DFT results

DFT-PBE run on tetragonal CaW₂B₂ (I4/mmm, tetragonal) finished: cell volume = 162.0 Å³, number of atoms in the cell = 10
DFT-PBEsol run on orthorhombic Nb₂W₂CN₃ (Pmm2, orthorhombic) finished: cell volume (8 atoms) = 83.72 Å³
DFT-PBEsol run on tetragonal VCuGa₂ (P4/mmm, tetragonal) finished: cell volume (Z = 1) = 52.75 Å³
DFT-HSE06 run on trigonal Na₂LiMnH₆ (P3̄m1, trigonal) finished: cell volume = 114.1 Å³, number of atoms in the cell = 10, volume per atom = 11.41 Å³